Simulation summary

C₁₇H₁₅NO₄ (space group P1) by r2SCAN+D3(BJ)-ATM => unit cell volume 346.3 Å³, number of atoms in the cell 37
Sn₃Cu₇Ag₂ (space group P3m1) by DFT (PBEsol) => unit cell volume (12 atoms) 179.4 Å³
Nb₄O₅ (space group Cmmm) by r2SCAN+rVV10 => unit cell volume 220.1 Å³, number of atoms in the cell 18
Hf4Ru5Ga (space group P4/mmm) by DFT (PBEsol) => unit cell volume (Z = 1) 159.2 Å³
In₂ScYN₄ (space group R3̄m) by r2SCAN meta-GGA => unit cell volume (hexagonal axes, 24 atoms) 308.1 Å³
FeNi (space group P6̄m2) by SevenNet-0 (machine-learned potential) => unit cell volume 22.35 Å³, number of formula units Z 1, volume per atom 11.17 Å³
YSAt (space group P2₁/m) by r2SCAN+D3(BJ)+SOC => unit cell volume (6 atoms) 213.9 Å³, volume per atom 35.65 Å³
Sr₂OI₂ (space group Ibam) by r2SCAN+rVV10 => unit cell volume (20 atoms) 625.2 Å³, volume per atom 31.26 Å³
CdCl₃ (space group C2) by PET-OMAD-S (machine-learned potential) => unit cell volume (16 atoms) 500.0 Å³
InCuF₆ (space group P3̄1c) by r2SCAN meta-GGA => unit cell volume 195.5 Å³, number of atoms in the cell 16
Li₂SiO₃ (space group Cc) by r2SCAN meta-GGA => unit cell volume 234.3 Å³, number of formula units Z 4
La2MnCo17Ge4Si4 (space group Fmmm) by r2SCAN meta-GGA => unit cell volume 1445 Å³, number of atoms in the cell 112, volume per atom 12.90 Å³
TiZr₂S₂Se₄ (space group P3̄m1) by r2SCAN+rVV10 => unit cell volume 211.1 Å³, number of formula units Z 1
Na3POS3 (space group R3m) by r2SCAN meta-GGA => unit cell volume (hexagonal axes, Z = 3) 460.8 Å³
CaSi₂B₂O₈ (space group Pnma) by DFT (PBEsol) => unit cell volume (Z = 4) 545.5 Å³
Ti₂CaBaO₆ (space group Amm2) by DFT (PBE) => unit cell volume (20 atoms) 254.0 Å³, volume per atom 12.70 Å³